Computed values

Compound & Symmetry & Method & Remark & Result \\
\hline
hexagonal ZrHf$_{2}$B$_{6}$ & No. 191 & r2SCAN & - & conventional cell volume 90.00 Å³; number of atoms in the cell 9 \\
BaCaN12 & Pm & PBEsol & - & conventional cell volume 200.3 Å³; number of formula units Z 1 \\
trigonal NbSn$_{2}$S$_{5}$Se & No. 156 & r2SCAN+rVV10 & - & conventional cell volume (9 atoms) 200.4 Å³ \\
hexagonal NbTaN$_{2}$ & No. 187 & PBE & - & conventional cell volume 128.9 Å³; number of formula units Z 3 \\
orthorhombic LuCoC$_{2}$ & No. 38 & revPBE & - & conventional cell volume (8 atoms) 93.44 Å³ \\
monoclinic BiTaO$_{4}$ & No. 13 & r2SCAN & - & conventional cell volume (12 atoms) 160.0 Å³ \\
hexagonal Ti$_{4}$SiN$_{2}$ & No. 194 & r2SCAN & - & conventional cell volume (Z = 2) 173.0 Å³ \\
Li2AgBi & Cmcm & PBEsol+D3 & - & conventional cell volume (Z = 4) 314.8 Å³; volume per atom 19.67 Å³ \\
NdPr2Si2 & P4/mbm & rev-vdW-DF2 & - & conventional cell volume (Z = 2) 263.0 Å³; volume per atom 26.30 Å³ \\
SnGeSi14 & P-42m & GFN1-xTB (tight binding) & - & conventional cell volume 361.7 Å³; number of formula units Z 1 \\
ZrPt6Zn5 & Cmmm & PET-OMAD-S (machine-learned potential) & - & conventional cell volume 350.6 Å³; number of formula units Z 2; volume per atom 14.61 Å³ \\
orthorhombic FeCoPtAu$_{5}$ & No. 25 & PET-OMat-S (machine-learned potential) & - & conventional cell volume 129.6 Å³; number of formula units Z 1; volume per atom 16.20 Å³ \\
Ru2WNbTa2 & Cmmm & PET-OMAD-S (machine-learned potential) & - & conventional cell volume (Z = 2) 189.9 Å³; volume per atom 15.83 Å³ \\
tetragonal LaIrIn$_{5}$ & No. 123 & r2SCAN & - & conventional cell volume (Z = 1) 169.5 Å³; volume per atom 24.22 Å³ \\
Y2O2(O2) & C2/m & r2SCAN+rVV10 & - & conventional cell volume 1410 Å³; number of formula units Z 18; volume per atom 13.06 Å³ \\
MgCd2CoO4 & P3m1 & PBE & not the ground state & conventional cell volume 114.7 Å³; number of atoms in the cell 8 \\